ScPt (space group Pnma, #62) | r2SCAN | elastic constant (C11) 134 GPa | elastic constant (C12) 111 GPa | elastic constant (C13) 104 GPa | elastic constant (C22) 209 GPa | elastic constant (C23) 131 GPa | elastic constant (C33) 185 GPa
Ca2LaPdPt2Sn3 (space group Amm2, #38) | r2SCAN | elastic constant (C11) 129 GPa | elastic constant (C12) 65.7 GPa | elastic constant (C13) 64.3 GPa | elastic constant (C22) 137 GPa | elastic constant (C23) 62.9 GPa | elastic constant (C33) 137 GPa